{"formula": "tricalcium diphosphide", "sg": "P-3m1", "xc": "r2SCAN+rVV10", "m*_DOS (electrons) [m_e]": 1.3, "N_c at 300 K [cm⁻³]": 3.5e+19, "energy offset of the second conduction band from the first [eV]": 1.20, "effective mass of holes [m_e]": 0.71, "valence-band density-of-states effective mass [m_e]": 1.0, "effective valence band density of states (300 K) [cm⁻³]": 2.7e+19}